Cr2Mg2O7 in No. 12 / r²SCAN+U / elastic constant C44: 67.8 GPa / elastic constant C55: 64.9 GPa / elastic constant C66: 51.8 GPa / elastic constant C15: -2.6 GPa / elastic constant C25: 13.9 GPa / elastic constant C35: -3.3 GPa
CrSiS3 in No. 148 / r²SCAN+rVV10 / elastic constant C15: -4.7 GPa